CaLa2Cu6 (space group P6/mmm, no. 191) by DFT (r2SCAN) => energy above the convex hull 19 meV/atom, energy of cohesion 3.85 eV/atom, density of states at the Fermi level 0.60 per eV per atom, γ_band 12.60 mJ/(mol K²), ρ 6.36 g/cm3
Ba6PtIn2O (space group Fm-3m, no. 225) by DFT (r2SCAN) => energy above the convex hull 86 meV/atom, energy of cohesion 3.50 eV/atom, density of states at the Fermi level 0.52 per eV per atom, γ_band 12.3 mJ/(mol K²), ρ 5.45 g/cm3, energy of formation including the spin-orbit interaction -0.932 eV/atom
Pd14ZnBi (space group P4/mmm) by DFT (r2SCAN) => energy above the convex hull 21 meV/atom, energy of cohesion 3.97 eV/atom, density of states at the Fermi level 1.05 per eV per atom, γ_band 39.7 mJ/(mol K²), ρ 11.92 g/cm3, energy of formation including the spin-orbit interaction -0.132 eV/atom
ScMg3In (space group R3m) by DFT (r2SCAN) => energy above the convex hull 106 meV/atom, energy of cohesion 2.45 eV/atom, density of states at the Fermi level 0.67 per eV per atom, γ_band 7.90 mJ/(mol K²), ρ 3.43 g/cm3
Re3As7 (space group Im-3m, no. 229) by DFT (r2SCAN) => energy above the convex hull 29 meV/atom, energy of cohesion 4.35 eV/atom, density of states at the Fermi level 0.58 per eV per atom, γ_band 13.8 mJ/(mol K²), ρ 10.58 g/cm3, energy of formation including the spin-orbit interaction -0.055 eV/atom; vs experiment: formation enthalpy = -95.395 kJ/mol (single crystal, 298.15 K)
V2Pd6Au (space group Fmmm, no. 69) by DFT (r2SCAN) => energy above the convex hull 16 meV/atom, energy of cohesion 4.39 eV/atom, density of states at the Fermi level 0.41 per eV per atom, γ_band 8.73 mJ/(mol K²), ρ 11.52 g/cm3, energy of formation including the spin-orbit interaction -0.247 eV/atom
Mg2Ru12P7 (space group P-6, no. 174) by DFT (r2SCAN) => energy above the convex hull 7 meV/atom, energy of cohesion 5.46 eV/atom, density of states at the Fermi level 0.39 per eV per atom, γ_band 19.1 mJ/(mol K²), ρ 8.45 g/cm3
TaNb12In3 (space group Pmmm, no. 47) by DFT (r2SCAN) => energy above the convex hull 4 meV/atom, energy of cohesion 5.84 eV/atom, density of states at the Fermi level 1.08 per eV per atom, γ_band 40.6 mJ/(mol K²), ρ 9.15 g/cm3, energy of formation including the spin-orbit interaction -0.074 eV/atom
AgGeIrO6 (space group C2/c, no. 15) by DFT (r2SCAN) => energy above the convex hull 90 meV/atom, energy of cohesion 4.32 eV/atom, density of states at the Fermi level 0.11 per eV per atom, γ_band 2.25 mJ/(mol K²), ρ 7.52 g/cm3, energy of formation including the spin-orbit interaction -0.895 eV/atom
Au2SnTe2 (space group R-3m, no. 166) by r2SCAN+rVV10 => energy above the convex hull 125 meV/atom, energy of cohesion 3.25 eV/atom, density of states at the Fermi level 0.03 per eV per atom, γ_band 0.40 mJ/(mol K²), ρ 9.50 g/cm3, energy of formation including the spin-orbit interaction -0.017 eV/atom
Sc3Sb (space group Pmmn, no. 59) by DFT (r2SCAN) => energy above the convex hull 107 meV/atom, energy of cohesion 4.22 eV/atom, density of states at the Fermi level 0.60 per eV per atom, γ_band 5.68 mJ/(mol K²), ρ 4.74 g/cm3, energy of formation including the spin-orbit interaction -0.566 eV/atom
La3Rh7Cu2 (space group R-3m, no. 166) by DFT (r2SCAN) => energy above the convex hull 0.0 meV/atom, energy of cohesion 5.36 eV/atom, density of states at the Fermi level 0.64 per eV per atom, γ_band 18.2 mJ/(mol K²), ρ 9.93 g/cm3
Hf4FeN2 (space group Cmcm, no. 63) by DFT (r2SCAN) => energy above the convex hull 29 meV/atom, energy of cohesion 6.85 eV/atom, density of states at the Fermi level 0.38 per eV per atom, γ_band 6.23 mJ/(mol K²), ρ 13.09 g/cm3, energy of formation including the spin-orbit interaction -1.185 eV/atom
Sc6Bi5Sb (space group C2/m, no. 12) by r2SCAN+rVV10 => energy above the convex hull 7 meV/atom, energy of cohesion 4.30 eV/atom, density of states at the Fermi level 0.15 per eV per atom, γ_band 4.3 mJ/(mol K²), ρ 7.50 g/cm3, energy of formation including the spin-orbit interaction -0.888 eV/atom
Nb6Mo5Ge (space group Immm) by DFT (r2SCAN) => energy above the convex hull 69 meV/atom, energy of cohesion 6.04 eV/atom, density of states at the Fermi level 0.54 per eV per atom, γ_band 15.4 mJ/(mol K²), ρ 9.21 g/cm3
La4Ir2F (space group Fd-3m, no. 227) by DFT (r2SCAN) => energy above the convex hull 24 meV/atom, energy of cohesion 5.81 eV/atom, density of states at the Fermi level 0.64 per eV per atom, γ_band 10.57 mJ/(mol K²), ρ 7.87 g/cm3, energy of formation including the spin-orbit interaction -1.380 eV/atom
Y2Mg3Pd4 (space group P-3m1, no. 164) by DFT (r2SCAN) => energy above the convex hull 78 meV/atom, energy of cohesion 3.98 eV/atom, density of states at the Fermi level 0.51 per eV per atom, γ_band 10.71 mJ/(mol K²), ρ 6.48 g/cm3
ZrTiSbAs (space group P-3m1) by DFT (r2SCAN) => energy above the convex hull 10 meV/atom, energy of cohesion 4.93 eV/atom, density of states at the Fermi level 0.36 per eV per atom, γ_band 3.36 mJ/(mol K²), ρ 6.71 g/cm3, energy of formation including the spin-orbit interaction -0.985 eV/atom
BaCaGa4 (space group Imm2, no. 44) by DFT (r2SCAN) => energy above the convex hull 56 meV/atom, energy of cohesion 3.11 eV/atom, density of states at the Fermi level 0.16 per eV per atom, γ_band 2.28 mJ/(mol K²), ρ 5.34 g/cm3
Ca2Au17 (space group R-3m, no. 166) by DFT (r2SCAN) => energy above the convex hull 22 meV/atom, energy of cohesion 3.55 eV/atom, density of states at the Fermi level 0.23 per eV per atom, γ_band 10.5 mJ/(mol K²), ρ 15.29 g/cm3, energy of formation including the spin-orbit interaction -0.266 eV/atom
RbPdSe (space group C2/m, no. 12) by r2SCAN+rVV10 => energy above the convex hull 82 meV/atom, energy of cohesion 3.45 eV/atom, density of states at the Fermi level 0.25 per eV per atom, γ_band 1.80 mJ/(mol K²), ρ 5.26 g/cm3
LaZn5Al7 (space group Imm2, no. 44) by DFT (r2SCAN) => energy above the convex hull 64 meV/atom, energy of cohesion 2.95 eV/atom, density of states at the Fermi level 0.36 per eV per atom, γ_band 11.0 mJ/(mol K²), ρ 4.97 g/cm3
LaIn3 (space group P6_3/mmc, no. 194) by DFT (r2SCAN) => energy above the convex hull 0.0 meV/atom, energy of cohesion 3.38 eV/atom, density of states at the Fermi level 0.33 per eV per atom, γ_band 3.08 mJ/(mol K²), ρ 7.40 g/cm3; vs experiment: LaIn3 (AuCu3 type, Pm-3m): Sommerfeld coefficient = 6.28 mJ/(mol K²)
La3Cu2Al3 (space group Cmcm, no. 63) by DFT (r2SCAN) => energy above the convex hull 41 meV/atom, energy of cohesion 4.16 eV/atom, density of states at the Fermi level 0.61 per eV per atom, γ_band 11.44 mJ/(mol K²), ρ 5.63 g/cm3
YHfCo4 (space group F-43m, no. 216) by DFT (r2SCAN) => energy above the convex hull 98 meV/atom, energy of cohesion 5.03 eV/atom, density of states at the Fermi level 0.81 per eV per atom, γ_band 11.40 mJ/(mol K²), ρ 9.65 g/cm3, energy of formation including the spin-orbit interaction -0.131 eV/atom
La4RhGa3 (space group Pmm2, no. 25) by DFT (r2SCAN) => energy above the convex hull 30 meV/atom, energy of cohesion 4.40 eV/atom, density of states at the Fermi level 0.84 per eV per atom, γ_band 15.84 mJ/(mol K²), ρ 6.75 g/cm3
Y6AuSe3S2 (space group C2/m, no. 12) by DFT (r2SCAN) => energy above the convex hull 0.0 meV/atom, energy of cohesion 5.41 eV/atom, density of states at the Fermi level 0.35 per eV per atom, γ_band 9.8 mJ/(mol K²), ρ 6.07 g/cm3, energy of formation including the spin-orbit interaction -1.956 eV/atom
Ti4Co3Pd (space group R-3m) by DFT (r2SCAN) => energy above the convex hull 60 meV/atom, energy of cohesion 5.01 eV/atom, density of states at the Fermi level 0.99 per eV per atom, γ_band 18.64 mJ/(mol K²), ρ 7.01 g/cm3
Sc3Bi2 (space group P4/m, no. 83) by r2SCAN+rVV10 => energy above the convex hull 43 meV/atom, energy of cohesion 4.26 eV/atom, density of states at the Fermi level 0.72 per eV per atom, γ_band 8.50 mJ/(mol K²), ρ 7.13 g/cm3, energy of formation including the spin-orbit interaction -0.689 eV/atom
LaRh2Sn (space group Pmmn, no. 59) by DFT (r2SCAN) => energy above the convex hull 50 meV/atom, energy of cohesion 5.27 eV/atom, density of states at the Fermi level 0.50 per eV per atom, γ_band 4.72 mJ/(mol K²), ρ 8.88 g/cm3, energy of formation including the spin-orbit interaction -0.747 eV/atom
Y3RhPt2In2Ge (space group Amm2, no. 38) by DFT (r2SCAN) => energy above the convex hull 24 meV/atom, energy of cohesion 5.28 eV/atom, density of states at the Fermi level 0.57 per eV per atom, γ_band 12.15 mJ/(mol K²), ρ 9.45 g/cm3, energy of formation including the spin-orbit interaction -1.068 eV/atom
Ni2Rh3Ir (space group P4/mmm, no. 123) by DFT (r2SCAN) => energy above the convex hull 41 meV/atom, energy of cohesion 5.43 eV/atom, density of states at the Fermi level 1.03 per eV per atom, γ_band 14.52 mJ/(mol K²), ρ 13.23 g/cm3, energy of formation including the spin-orbit interaction 0.022 eV/atom